Computed values

orthorhombic SnO2 (space group Pnma) | DFT-r2SCAN | dn_avg/dP: 3.46 10⁻³ per GPa | maximum Brillouin figure of merit n⁷p²/(ρv): 192.5 10⁻⁹ m² s/kg